Simulation summary

Bi2Ti2SnAs2O12 (space group R3) was studied in r2SCAN, where its unit cell volume (hexagonal axes, 57 atoms) equals 755.8 Å³ and its volume per atom equals 13.26 Å³.

Within r2SCAN, La3Ru3Zn (space group P21/m) is found to have a unit cell volume (14 atoms) of 313.9 Å³ and a volume per atom of 22.42 Å³.

ordered HfMo0.5W0.5O5 (space group Cm) was studied in LDA, where its volume of the conventional unit cell (28 atoms) equals 365.7 Å³.

Within r2SCAN, Ca2Si (space group Fm-3m) is found to have a volume of the unit cell of 367.1 Å³ and a number of formula units Z of 4.

Y2Mg2Zn15 (space group R-3m) was studied in r2SCAN, where its conventional cell volume (hexagonal axes) equals 914.3 Å³ and its number of atoms in the cell equals 57.

AgBSe2 (space group I-42d) was studied in MACE-MPA-0 (machine-learned potential), where its volume of the unit cell (16 atoms) equals 312.2 Å³.

Within rev-vdW-DF2, Pt3Cd (space group P4/mmm) is found to have a unit cell volume (Z = 1) of 64.67 Å³.

YbHf7O6N6 (space group Pa-3) was studied in r2SCAN, where its unit cell volume equals 1026 Å³ and its number of formula units Z equals 4.

YGaSiGe (space group P4/mmm) was studied in PBEsol, where its unit-cell volume equals 147.1 Å³ and its number of formula units Z equals 2.

Within EAM (force field), Co3AlCu3 (space group Imm2) is found to have a cell volume of 171.1 Å³ and a number of formula units Z of 2.

Within r2SCAN+rVV10, Be2Zn3SSe4 (space group I-4m2) is found to have a cell volume V of 392.0 Å³, a number of formula units Z of 2 and a volume per atom of 19.60 Å³.

Within r2SCAN, In3Ga2AlP4Sb2 (space group Cm) is found to have a unit cell volume (Z = 2) of 620.5 Å³.

Within HSE06+D3, ordered Ga0.625Al0.375Se0.625S0.375 (space group P3m1) is found to have a unit-cell volume of 383.5 Å³, a number of atoms in the cell of 16 and a volume per atom of 23.97 Å³.

Mg2Sc6CO (space group Fm-3m) was studied in PBEsol, where its conventional cell volume (Z = 4) equals 733.8 Å³ and its volume per atom equals 18.34 Å³.

Ag5Hg2In5(SO4)12 (space group P2) was studied in HSE06, where its unit cell volume (72 atoms) equals 1044 Å³ and its volume per atom equals 14.50 Å³.

SrH2 (space group Fm-3m) was studied in PET-OMAD-S (machine-learned potential), where its volume of the unit cell equals 193.6 Å³, its number of formula units Z equals 4 and its volume per atom equals 16.14 Å³.

Within PBEsol, W2MoSi6 (space group C222) is found to have a cell volume V of 239.3 Å³ and a number of atoms in the cell of 18.

Rb2NaVSe4 (space group Fddd) was studied in r2SCAN+rVV10, where its cell volume (Z = 8) equals 2091 Å³ and its volume per atom equals 32.67 Å³.

Cr4Ga (space group I4/m) was studied in r2SCAN, where its cell volume V equals 117.9 Å³ and its number of formula units Z equals 2.

Sr3CaBr8 (space group I4/mmm) was studied in r2SCAN+D3(BJ)-ATM, where its volume of the unit cell equals 777.9 Å³ and its number of formula units Z equals 2.

Bi2TeO6 (space group Cmce) was studied in r2SCAN, where its volume of the unit cell equals 483.5 Å³, its number of atoms in the cell equals 36 and its volume per atom equals 13.43 Å³.

Within PBEsol, RbCu2VS4 (space group Ama2) is found to have a unit cell volume (32 atoms) of 705.6 Å³ and a volume per atom of 22.05 Å³.

GeAsSe (space group C2/m) was studied in r2SCAN+D3(BJ)-ATM, where its volume of the conventional unit cell (Z = 4) equals 301.3 Å³.

Within SevenNet-l3i5 (machine-learned potential), Cr5Mn (space group Cmmm) is found to have a unit cell volume of 137.3 Å³ and a number of formula units Z of 2.

Within r2SCAN, Pm2Zr2O7 (space group P21) is found to have a unit cell volume of 301.8 Å³ and a number of formula units Z of 2.

Ho6Ni13Ga3 (space group Cmcm) was studied in r2SCAN, where its unit cell volume (88 atoms) equals 1343 Å³ and its volume per atom equals 15.26 Å³.

CsZnAs (space group P63/mmc) was studied in r2SCAN, where its volume of the unit cell (6 atoms) equals 184.0 Å³ and its volume per atom equals 30.66 Å³.

Within r2SCAN+SOC, Ta4NbVC3 (space group P3m1) is found to have a unit cell volume (Z = 1) of 120.5 Å³.

Within PBEsol, SmSF (space group R-3m) is found to have a volume of the unit cell (hexagonal axes, 18 atoms) of 356.7 Å³.

Within PET-OMat-S (machine-learned potential), Cu5In2Sn (space group I4/mmm) is found to have a conventional cell volume of 257.5 Å³ and a number of formula units Z of 2.

Within r2SCAN, LiPd (space group Cmmm) is found to have a unit cell volume of 55.16 Å³ and a number of formula units Z of 2.

Within PET-MAD-S 1.6 (machine-learned potential), Be2Cd2STe3 (space group Pmm2) is found to have a unit cell volume of 208.2 Å³, a number of formula units Z of 1 and a volume per atom of 26.02 Å³.